According to r²SCAN, the potassium sodium nickel oxide K$_2$NaNi$_2$O$_4$ [C2/c] (remark: another spin order may be lower) has a magnetic moment of 1.00 μB/formula unit.

At the HSE level, Rb1 Si1 Te4 Tl1 Zn1 [C2/c] shows a net magnetic moment of 0.00 μB/formula unit.

According to r²SCAN, SrMo2Cr2O9 [I4/mmm] (remark: another spin order may be lower) has a magnetic moment of 7.38 μB/formula unit.

At the r²SCAN level, H1 Li4 N1 [R$\bar{3}$m] shows a total magnetic moment of 0.00 μB per formula unit.

According to r2SCAN+rVV10, Mo1 S4 Sb1 [P1] has a magnetic moment of 0.00 μB/formula unit.

According to r²SCAN, Cu4In3AlSe8 [P1] has a magnetic moment per formula unit of 0.00 μB.

At the LDA level, the vanadium gallium fluoride VGaF$_6$ [R$\bar{3}$] (remark: doubtful: it relaxed to a cell whose proportions differ from the given one's by over 8%) shows a magnetic moment of 2.0 μB/formula unit.

According to r²SCAN, Cl1 Lu3 O4 [P4/mmm] has a total magnetic moment per formula unit of 0.00 μB.

According to r²SCAN, intermetallic TaAl [Cmmm] has a magnetic moment of 0.00 μB/formula unit.

At the r²SCAN level, In3Sn [P4/mmm] shows a total magnetic moment per formula unit of 0.00 μB.

According to r2SCAN+rVV10, the hafnium iron silicide Hf$_3$Fe$_2$Si$_3$ [Cmcm] has a net moment per formula unit of 0.00 μB.

At the r²SCAN level, HfRhGe [Pnma] shows a total spin moment per formula unit of 0.00 μB.